With r2SCAN, we obtain for Y2Ti2Si3 (C2/c) a total spin moment per formula unit of 1.79 μB.
With vdW-DF3-opt2, we obtain for AsBi2 (#164) a total spin moment per formula unit of 0.00 μB.
With r2SCAN+rVV10, we obtain for Au2Ca (#74) a net moment per formula unit of 0.00 μB.
Calculations on In7Se20Ta (#1) with r2SCAN+rVV10 yield a total spin moment of 0.00 μB/formula unit.
With r2SCAN, we obtain for NaAlMo2O8 (P-3m1) a total magnetic moment of 0.00 μB/formula unit.
Calculations on CFN2Nd (#63) with r2SCAN+SOC (remark: another spin order may be lower) yield a magnetic moment per formula unit of 2.99 μB.
With WC, we obtain for half-Heusler AuErSn (#216) (remark: other calculations of this phase find no net moment) a net moment of 2.63 μB/formula unit.
With r2SCAN+rVV10, we obtain for Zn2TiTe4 (Pnnm) a M_tot per f.u. of 0.00 μ_B.